Computed values

compound  space group  theory  result
Cs3TeF  Pm-3m  AM05  volume of the unit cell (Z = 1) 199.4 Å³; volume per atom 39.88 Å³
Ti₄Mn₄Co₄Sn₃Ge  P4̄3m  PBEsol  cell volume V 208.8 Å³; number of formula units Z 1
CaY₂In₉  P4/mmm  r2SCAN  unit cell volume (Z = 1) 298.2 Å³
Mg₂(OH)₃Cl  Pm  r²SCAN+rVV10  cell volume 177.3 Å³; number of atoms in the cell 18; volume per atom 9.850 Å³
CaCuNiGa₂  I4̄m2  r2SCAN  conventional cell volume 171.5 Å³; number of formula units Z 2
NiPb₃P₄  I4̄2m  MACE-MPA-0 (machine-learned potential)  cell volume (16 atoms) 417.4 Å³; volume per atom 26.09 Å³
InGa₂BN₄  R3m  GFN1-xTB (tight binding)  unit-cell volume (hexagonal axes, 24 atoms) 284.7 Å³
orthorhombic perovskite SrRuO₃  -  PET-OMat-S (machine-learned potential)  unit-cell volume (20 atoms) 248.8 Å³; volume per atom 12.44 Å³
SrCaIr₂Fe₂Ge₄  C222  HSE06  unit cell volume (20 atoms) 367.2 Å³
LiLaOTe  P4/nmm  r2SCAN  unit-cell volume 173.4 Å³; number of atoms in the cell 8
InAs  -  r²SCAN+rVV10  volume of the unit cell (8 atoms) 225.0 Å³
SrCuSeF  P4/nmm  PBEsol  unit-cell volume 141.3 Å³; number of atoms in the cell 8; volume per atom 17.66 Å³